Simulation summary

When In₃ScO₆ (R-3) is calculated with SevenNet-l3i5 (machine-learned potential), the cell volume V (hexagonal axes) is 800.1 Å³ and the number of atoms in the cell is 60.

When ZrMnNi (Amm2) is calculated with r²SCAN, the cell volume V (Z = 8) is 365.3 Å³ and the volume per atom is 15.22 Å³.

We ran PBE on OsPt2B2 (P63/mmc) and found that its cell volume V is 119.7 Å³, its number of atoms in the cell is 10 and its volume per atom is 11.97 Å³.

When ZnLaRu₂Ge₂ (P4mm) is calculated with PET-OMat-S (machine-learned potential), the cell volume V is 116.7 Å³, the number of atoms in the cell is 6 and the volume per atom is 19.44 Å³.